Simulation summary

ordered Ga0.5Al0.5P0.625As0.375 in Pmm2, at a pressure of 2 GPa by HSE06 → strong optical absorption onset E_onset at 10 μm⁻¹ 3.438 eV, reflectance at 589 nm 26.84 %, refractive index at 589 nm 3.150, imaginary part of the refractive index at 589 nm 0.001, refractive index at 193 nm 2.080, imaginary part of the refractive index at 193 nm 2.970
intermetallic La2Rh2Zn in C2/c by r2SCAN (remark: metallic, and in good metals electrons carry most of the heat) → Pugh ratio (K/G) 3.74, longitudinal sound velocity v_L 3.75 km/s, v_t 1.66 km/s, Debye-averaged speed of sound 1.88 km/s, θ_Debye 199 K, amorphous limit of the lattice thermal conductivity 0.50 W/m·K
Ba3Hf2TiP6 (barium hafnium titanium phosphide) in C2/m by r2SCAN → cell volume per atom 24 A^3/atom
Hf2ZrN2 (hafnium zirconium nitride) in R-3m, (0001) slab, terminated by Hf over N by r2SCAN → workfunction 4.7 eV
cubic YPt3(111) on a hexagonal InGaO3(0001) substrate by r²SCAN+rVV10 → shortest nearest-neighbour distance across the interface 2.18 Å, dipole-induced potential shift at the interface -0.44 eV
Zn0.625Cd0.375Se0.3125Te0.6875/InP0.6875Sb0.3125 on GaSb(110) by HSE06 + SOC → valence band step from InP0.6875Sb0.3125 to Zn0.625Cd0.375Se0.3125Te0.6875 -0.369 eV, calculated band gap of Zn0.625Cd0.375Se0.3125Te0.6875 1.459 eV
Zr6SiAs2 in P-62m by r2SCAN → real permittivity ε′ at 633 nm -6.4, imaginary dielectric function ε_2(633 nm) 31
Na2NiO2 (sodium nickel oxide) in Cmc2_1, absolute temperature 600 K by r²SCAN+U → median phonon group velocity (heat-carrying modes, κ_max direction) 3.9 km/s, median relaxation time of heat-carrying phonons along the highest-κ direction 1.2 ps
intermetallic Mn2FeAl in P4mm by r2SCAN → 3d-projected local density of states at the Fermi level per eV per manganese atom 0.53, 3d-projected local density of states at the Fermi level per eV per iron atom 0.38, 3p-projected local density of states at the Fermi level per eV per aluminum atom 0.11
CuNiCr2O8 in C2/m, (112) surface, ending in O over 2 O, O and Cr by r²SCAN+U → magnetization integrated within the sphere around each topmost Ni atom 1.64 Bohr magnetons, magnetization integrated within the sphere around each topmost Cu atom 0.61 Bohr magnetons
Bi6AuO12 (bismuth gold oxide) in R-3 by r2SCAN → on-site magnetic moment m_Au 0.06 Bohr magnetons
intermetallic MoRh2Pt6 in P4_2/mnm by r2SCAN → density of states at the Fermi level 1.01 per eV per atom
V3GaC2 (vanadium gallium carbide) in P6_3/mmc by r2SCAN → first moment of the normalized vanadium partial phonon density of states 290 cm^-1, first moment of the normalized gallium partial phonon density of states 155 cm^-1, first moment of the normalized carbon partial phonon density of states 633 cm^-1
MgCdS2 in P-4m2 by r²SCAN+rVV10 → crystallographic density D_x 3.52 g cm⁻³, formation energy with respect to competing phases 31 meV atom⁻¹, cohesive energy per atom 3.54 eV atom⁻¹
C12H24AgI3S6 in C2/m by r²SCAN+rVV10 → d_NN(C–H) 1.09 Å, d_NN(C–S) 1.81 Å, d_NN(Ag–S) 2.72 Å, d_NN(I–I) 2.93 Å
Cs2Sc2USe6 (cesium scandium uranium selenide) in C2/m by r²SCAN+rVV10 → number of electrons in occupied 5p states per Cs atom 6.0, occupied Cs 5p band center relative to the valence band maximum -9.06 eV, number of electrons in occupied 3d states per Sc atom 1.6, number of electrons in occupied 6d states per U atom 2.4, number of electrons in occupied 5f states per U atom 2.9, occupied U 5f band center relative to the valence band maximum -0.63 eV